With r2SCAN meta-GGA, we obtain for YbRu<sub>2</sub>Si<sub>2</sub> (I4/mmm) a unit cell volume of 165.3 Å³ and a number of atoms in the cell of 10.

Calculations on BaCuSn<sub>2</sub>Ge (I4mm) with HISS yield a unit cell volume (10 atoms) of 246.9 Å³ and a volume per atom of 24.69 Å³.

Calculations on MgSn<sub>2</sub>CdTe<sub>4</sub> (P2/m) with DFT (PBEsol) yield a unit cell volume (8 atoms) of 231.3 Å³.

Calculations on B20 RuGe (P213) with r2SCAN+D3 yield a unit cell volume (8 atoms) of 112.6 Å³.

Calculations on La<sub>3</sub>Cu<sub>2</sub>Si<sub>3</sub> (Cmcm) with r2SCAN meta-GGA yield a unit cell volume of 721.9 Å³ and a number of formula units Z of 4.

With MACE-MPA-0 (machine-learned potential), we obtain for Cs<sub>6</sub>B<sub>2</sub>AsP<sub>3</sub> (P1) a unit cell volume of 461.4 Å³ and a number of formula units Z of 1.

With r2SCAN meta-GGA, we obtain for Ni<sub>2</sub>PdSi<sub>4</sub> (R-3m) a unit cell volume (hexagonal axes) of 285.0 Å³, a number of formula units Z of 3 and a volume per atom of 13.57 Å³.

Calculations on Nb<sub>3</sub>Ti<sub>2</sub>Mo<sub>2</sub> (R-3m) with PET-OMat-S (machine-learned potential) yield a unit cell volume (hexagonal axes) of 358.8 Å³ and a number of atoms in the cell of 21.

Calculations on MnCoPd<sub>2</sub>Ni<sub>6</sub> (C2) with MACE-MPA-0 (machine-learned potential) yield a unit cell volume of 243.9 Å³ and a number of atoms in the cell of 20.

Calculations on Y7Te (Cmcm) with r2SCAN meta-GGA yield a unit cell volume of 1017 Å³ and a number of formula units Z of 4.

Calculations on EuHg<sub>3</sub> (P6<sub>3</sub>/mmc) with r2SCAN meta-GGA yield a unit cell volume of 207.6 Å³ and a number of atoms in the cell of 8.

Calculations on PtAg2In (I-4m2) with r2SCAN meta-GGA yield a unit cell volume of 139.4 Å³ and a number of formula units Z of 2.